DFT results

Task: estimate the r2SCAN+rVV10 result for tetragonal AgAu2GaTe4 (I-42m, No. 121).
Answer: formation energy -0.09 eV per atom